Computed values

Q: What does r²SCAN give for magnesium sulphide (No. 186)?
A: The cell volume is 361.2 Å³ and the number of atoms in the cell is 16.

Task: estimate the optPBE-vdW result for zirconium germanate (No. 141).
Answer: cell volume 291.4 Å³, number of atoms in the cell 24 and volume per atom 12.14 Å³

Task: estimate the r²SCAN result for Fe2O6TcZn (No. 146).
Answer: cell volume (hexagonal axes, 30 atoms) 312.3 Å³

Q: What does r²SCAN give for tellurium dioxide (No. 46)?
A: The cell volume is 402.1 Å³ and the number of formula units Z is 8.

Q: What does r2SCANh give for Cr7GdN16 (No. 187)?
A: The cell volume (24 atoms) is 223.7 Å³ and the volume per atom is 9.320 Å³.

Task: estimate the PET-OMat-S (machine-learned potential) result for cubic Laves phase HfZn2.
Answer: cell volume (24 atoms) 396.6 Å³

Task: estimate the r²SCAN result for BaHfO6SrZr (No. 10).
Answer: cell volume 143.5 Å³ and number of formula units Z 1

Q: What does PBEsol give for CaO2S2Sr3 (No. 123)?
A: The cell volume is 172.5 Å³, the number of formula units Z is 1 and the volume per atom is 21.56 Å³.

Task: estimate the PBEsol result for CaCd4HfSb4 (No. 10).
Answer: cell volume (Z = 1) 261.8 Å³ and volume per atom 26.18 Å³

Q: What does PBEsol give for Li5Mg (No. 189)?
A: The cell volume is 120.0 Å³, the number of formula units Z is 1 and the volume per atom is 20.00 Å³.

Q: What does r²SCAN give for AlCoMn (No. 107)?
A: The cell volume is 77.28 Å³ and the number of formula units Z is 2.

Task: estimate the PET-MAD-S 1.6 (machine-learned potential) result for Si3Sn (No. 42).
Answer: cell volume 396.2 Å³ and number of atoms in the cell 16

Task: estimate the r²SCAN result for BaMn2Sn2 (No. 139).
Answer: cell volume (Z = 2) 265.8 Å³

Task: estimate the r²SCAN result for InI3 (Fddd).
Answer: cell volume 2659 Å³ and number of atoms in the cell 64

Task: estimate the LDA result for AgBPb (P63/mmc).
Answer: cell volume (6 atoms) 110.2 Å³

Task: estimate the r2SCAN+rVV10 result for zinc blende zirconium monocarbide.
Answer: cell volume (Z = 4) 131.0 Å³

Task: estimate the PBEsol result for Cd2Pb3S2Te3 (No. 8).
Answer: cell volume 553.5 Å³, number of atoms in the cell 20 and volume per atom 27.68 Å³

Q: What does PET-OMat-S (machine-learned potential) give for chromium(III) telluride (No. 148)?
A: The cell volume (hexagonal axes) is 760.2 Å³ and the number of formula units Z is 6.

Task: estimate the r²SCAN result for triiron nitride (No. 20).
Answer: cell volume 167.7 Å³, number of formula units Z 4 and volume per atom 10.48 Å³

Q: What does WC give for In2AsP (P3m1)?
A: The cell volume is 108.5 Å³ and the number of formula units Z is 1.

Task: estimate the PBEsol result for C3Si8Sn (No. 21).
Answer: cell volume 370.7 Å³ and number of formula units Z 2

Task: estimate the LDA result for CoRh (No. 74) (remark: doubtful).
Answer: cell volume (Z = 8) 185.4 Å³

Task: estimate the r²SCAN result for Li2Lu2N7Y4 (No. 139).
Answer: cell volume (Z = 4) 792.6 Å³ and volume per atom 13.21 Å³

Q: What does CHGNet 0.3.0 (machine-learned potential) give for Ag5CuGaSn (No. 25)?
A: The cell volume (8 atoms) is 142.4 Å³.